Simulation summary

Within PET-OMat-S (machine-learned potential), N2NbTa (Pmm2) is found to have a lowest optical-branch frequency at the BZ center (negative for an imaginary mode) of 198.4 cm^-1. Within DFT-PBE, alpha-magnesium (+1.5% biaxial strain in the (0001) plane) is found to have a lowest optical-branch frequency at the BZ center (negative for an imaginary mode) of 156.6 cm^-1. fluorite-type LuH2 (Fm-3m) was studied in DFT-r2SCAN, where its lowest optical-branch frequency at the BZ center (negative for an imaginary mode) equals 975.6 cm^-1, its electron-phonon coupling strength λ equals 0.335 and its conduction-electron mean free path at room temperature equals 10.01 nm. Within DFT-PBEsol, BGaP2 (P3m1) (at 3 GPa) is found to have a lowest optical-branch frequency at the BZ center (negative for an imaginary mode) of 109.4 cm^-1, a κl,avg (300 K) of 58.58 W m-1 K-1, a κL perpendicular to c at room temperature of 65.54 W m-1 K-1, a c-axis lattice thermal conductivity at room temperature of 44.64 W m-1 K-1 and an average lattice thermal conductivity of the isotopically pure crystal at room temperature of 61.67 W m-1 K-1. Within DFT-PBEsol, BeS2Zn (P3m1) (+1% uniaxial strain along [0001]) is found to have a lowest optical-branch frequency at the BZ center (negative for an imaginary mode) of 108.6 cm^-1, a κl,avg (300 K) of 30.96 W m-1 K-1, a κL perpendicular to c at room temperature of 33.40 W m-1 K-1, a c-axis lattice thermal conductivity at room temperature of 26.09 W m-1 K-1 and an average lattice thermal conductivity of the isotopically pure crystal at room temperature of 33.36 W m-1 K-1. Within PET-MAD-S 1.6 (machine-learned potential), Bi2CdMg2 (P-3m1) is found to have a lowest optical-branch frequency at the BZ center (negative for an imaginary mode) of 52.22 cm^-1. Within PET-OMat-S+D3(BJ) (machine-learned potential), 2H-tin disulfide (at 1.5 GPa) is found to have a lowest optical-branch frequency at the BZ center (negative for an imaginary mode) of 206.4 cm^-1. MoNbRhTi (F-43m) was studied in SevenNet-0 (machine-learned potential), where its lowest optical-branch frequency at the BZ center (negative for an imaginary mode) equals 75.58 cm^-1. Within DFT-PBE, MgO2Zn (P-6m2) is found to have a lowest optical-branch frequency at the BZ center (negative for an imaginary mode) of 192.9 cm^-1. D022 TaAl3 (I4/mmm) (-3.6% biaxial strain in the (110) plane, other dimensions held) was studied in DFT-PBEsol, where its lowest optical-branch frequency at the BZ center (negative for an imaginary mode) equals 182.7 cm^-1. AgNZn (F-43m) was studied in DFT-PBEsol, where its lowest optical-branch frequency at the BZ center (negative for an imaginary mode) equals -212.4 cm^-1. Within DFT-PBEsol, InAu2Sb (P-6m2) is found to have a lowest optical-branch frequency at the BZ center (negative for an imaginary mode) of 56.72 cm^-1, a phonon-limited basal-plane resistivity at room temperature of 12.65 μΩ·cm, a c-axis electron-phonon resistivity at room temperature of 19.01 μΩ·cm, an electron-phonon coupling strength λ of 0.482 and a conduction-electron mean free path at room temperature of 9.419 nm.